Computed values

Li<sub>2</sub>HfWO<sub>6</sub> [R3] | vdW-DF-cx | volume of the conventional unit cell (hexagonal axes, Z = 3): 323.2 Å³ | volume per atom: 10.77 Å³
RbBa<sub>2</sub>TeO<sub>6</sub> [P2<sub>1</sub>/c] | r2SCAN | volume of the conventional unit cell (Z = 2): 355.6 Å³
VAu<sub>4</sub> [I4/m] | r2SCAN | volume of the conventional unit cell (10 atoms): 170.6 Å³
CoPt<sub>2</sub>Al [R3m] | PET-OMat-S (machine-learned potential) | volume of the conventional unit cell (hexagonal axes): 169.9 Å³ | number of formula units Z: 3